Calculated properties

With r2SCAN, we obtain for CaPd6Sb [P4/mmm] a ratio of absorption cross-section to particle volume for a small sphere suspended in water at wavelengths of 400 to 700 nm of 16 μm²/μm³ and a ratio of absorption cross-section to particle volume for a small sphere suspended in water at wavelengths of 700 to 1350 nm of 4.2 μm²/μm³.
Calculations on tetragonal YbGa₄Ge₂ [I4cm] with r2SCAN yield a ratio of absorption cross-section to particle volume for a small sphere suspended in water at wavelengths of 400 to 700 nm of 9.2 μm²/μm³ and a ratio of absorption cross-section to particle volume for a small sphere suspended in water at wavelengths of 700 to 1350 nm of 3.1 μm²/μm³.
With r2SCAN, we obtain for tetragonal Ti₂Ni₂PtCuAl₂ [P4̄m2] a ratio of absorption cross-section to particle volume for a small sphere suspended in water at wavelengths of 400 to 700 nm of 12 μm²/μm³ and a ratio of absorption cross-section to particle volume for a small sphere suspended in water at wavelengths of 700 to 1350 nm of 7.7 μm²/μm³.
Calculations on rhombohedral Sc₄Ir₂ZnGa [R3̄m] with r2SCAN yield a ratio of absorption cross-section to particle volume for a small sphere suspended in water at wavelengths of 400 to 700 nm of 16 μm²/μm³ and a ratio of absorption cross-section to particle volume for a small sphere suspended in water at wavelengths of 700 to 1350 nm of 7.4 μm²/μm³.
With r2SCAN, we obtain for tetragonal CaLaIr₄Si₄ [P4/mmm] a ratio of absorption cross-section to particle volume for a small sphere suspended in water at wavelengths of 400 to 700 nm of 18 μm²/μm³ and a ratio of absorption cross-section to particle volume for a small sphere suspended in water at wavelengths of 700 to 1350 nm of 5.8 μm²/μm³.
With r2SCAN, we obtain for YbNi2B2C [I4/mmm] a ratio of absorption cross-section to particle volume for a small sphere suspended in water at wavelengths of 400 to 700 nm of 18 μm²/μm³ and a ratio of absorption cross-section to particle volume for a small sphere suspended in water at wavelengths of 700 to 1350 nm of 5.4 μm²/μm³.
With r2SCAN, we obtain for CaLa2MgNi [P4/mmm] a ratio of absorption cross-section to particle volume for a small sphere suspended in water at wavelengths of 400 to 700 nm of 26 μm²/μm³ and a ratio of absorption cross-section to particle volume for a small sphere suspended in water at wavelengths of 700 to 1350 nm of 6.7 μm²/μm³.
Calculations on orthorhombic ZrNiIn [Pmma] with r2SCAN yield a ratio of absorption cross-section to particle volume for a small sphere suspended in water at wavelengths of 400 to 700 nm of 11 μm²/μm³ and a ratio of absorption cross-section to particle volume for a small sphere suspended in water at wavelengths of 700 to 1350 nm of 3.9 μm²/μm³.
Calculations on tetragonal La₂CoAl₈ [P4/mmm] with r2SCAN yield a ratio of absorption cross-section to particle volume for a small sphere suspended in water at wavelengths of 400 to 700 nm of 11 μm²/μm³ and a ratio of absorption cross-section to particle volume for a small sphere suspended in water at wavelengths of 700 to 1350 nm of 4.0 μm²/μm³.
With r2SCAN, we obtain for tetragonal HfZn₂Sn [P4/mmm] a ratio of absorption cross-section to particle volume for a small sphere suspended in water at wavelengths of 400 to 700 nm of 11 μm²/μm³ and a ratio of absorption cross-section to particle volume for a small sphere suspended in water at wavelengths of 700 to 1350 nm of 6.6 μm²/μm³.
With r2SCAN, we obtain for tetragonal YPd₂Sb₂ [P4/nmm] a ratio of absorption cross-section to particle volume for a small sphere suspended in water at wavelengths of 400 to 700 nm of 18 μm²/μm³ and a ratio of absorption cross-section to particle volume for a small sphere suspended in water at wavelengths of 700 to 1350 nm of 5.9 μm²/μm³.
Calculations on orthorhombic ScTi₂NiCu₂Al₃ [Amm2] with r2SCAN yield a ratio of absorption cross-section to particle volume for a small sphere suspended in water at wavelengths of 400 to 700 nm of 16 μm²/μm³ and a ratio of absorption cross-section to particle volume for a small sphere suspended in water at wavelengths of 700 to 1350 nm of 5.3 μm²/μm³.
Calculations on tetragonal Ag₆GeO₄(SeO₄) [I4₁/amd] with r2SCAN yield a ratio of absorption cross-section to particle volume for a small sphere suspended in water at wavelengths of 400 to 700 nm of 5.8 μm²/μm³ and a ratio of absorption cross-section to particle volume for a small sphere suspended in water at wavelengths of 700 to 1350 nm of 1.5 μm²/μm³.
Calculations on hexagonal ScVB₄ [P6/mmm] with r2SCAN yield a ratio of absorption cross-section to particle volume for a small sphere suspended in water at wavelengths of 400 to 700 nm of 15 μm²/μm³ and a ratio of absorption cross-section to particle volume for a small sphere suspended in water at wavelengths of 700 to 1350 nm of 4.6 μm²/μm³.
Calculations on monoclinic Sc₄AsSeS₂ [P2/m] with r2SCAN yield a ratio of absorption cross-section to particle volume for a small sphere suspended in water at wavelengths of 400 to 700 nm of 22 μm²/μm³ and a ratio of absorption cross-section to particle volume for a small sphere suspended in water at wavelengths of 700 to 1350 nm of 17 μm²/μm³.
With r2SCAN, we obtain for cubic PtAlSi [F4̄3m] a ratio of absorption cross-section to particle volume for a small sphere suspended in water at wavelengths of 400 to 700 nm of 32 μm²/μm³ and a ratio of absorption cross-section to particle volume for a small sphere suspended in water at wavelengths of 700 to 1350 nm of 2.6 μm²/μm³.
Calculations on tetragonal SrMgPt₂Ga [I4̄m2] with r2SCAN yield a ratio of absorption cross-section to particle volume for a small sphere suspended in water at wavelengths of 400 to 700 nm of 23 μm²/μm³ and a ratio of absorption cross-section to particle volume for a small sphere suspended in water at wavelengths of 700 to 1350 nm of 6.8 μm²/μm³.
Calculations on BaZr4S8 [R-3m] with r2SCAN+rVV10 yield a ratio of absorption cross-section to particle volume for a small sphere suspended in water at wavelengths of 400 to 700 nm of 8.1 μm²/μm³ and a ratio of absorption cross-section to particle volume for a small sphere suspended in water at wavelengths of 700 to 1350 nm of 13 μm²/μm³.
Calculations on triclinic Zn₃Ga₃Al₂ [P1̄] with r2SCAN yield a ratio of absorption cross-section to particle volume for a small sphere suspended in water at wavelengths of 400 to 700 nm of 3.8 μm²/μm³ and a ratio of absorption cross-section to particle volume for a small sphere suspended in water at wavelengths of 700 to 1350 nm of 1.3 μm²/μm³.
Calculations on hexagonal LaPt₄Cu [P6̄m2] with r2SCAN yield a ratio of absorption cross-section to particle volume for a small sphere suspended in water at wavelengths of 400 to 700 nm of 14 μm²/μm³ and a ratio of absorption cross-section to particle volume for a small sphere suspended in water at wavelengths of 700 to 1350 nm of 4.2 μm²/μm³.
Calculations on orthorhombic La₂PdPtGe₄ [Amm2] with r2SCAN yield a ratio of absorption cross-section to particle volume for a small sphere suspended in water at wavelengths of 400 to 700 nm of 17 μm²/μm³ and a ratio of absorption cross-section to particle volume for a small sphere suspended in water at wavelengths of 700 to 1350 nm of 6.6 μm²/μm³.
With r2SCAN, we obtain for tetragonal Zr₃Ga₂ [P4/mbm] a ratio of absorption cross-section to particle volume for a small sphere suspended in water at wavelengths of 400 to 700 nm of 17 μm²/μm³ and a ratio of absorption cross-section to particle volume for a small sphere suspended in water at wavelengths of 700 to 1350 nm of 7.2 μm²/μm³.
With r2SCAN, we obtain for trigonal YPdPt₂Si₂ [P3̄m1] a ratio of absorption cross-section to particle volume for a small sphere suspended in water at wavelengths of 400 to 700 nm of 24 μm²/μm³ and a ratio of absorption cross-section to particle volume for a small sphere suspended in water at wavelengths of 700 to 1350 nm of 3.4 μm²/μm³.
With r2SCAN, we obtain for orthorhombic La₂NiPtSi₄ [Amm2] a ratio of absorption cross-section to particle volume for a small sphere suspended in water at wavelengths of 400 to 700 nm of 19 μm²/μm³ and a ratio of absorption cross-section to particle volume for a small sphere suspended in water at wavelengths of 700 to 1350 nm of 5.5 μm²/μm³.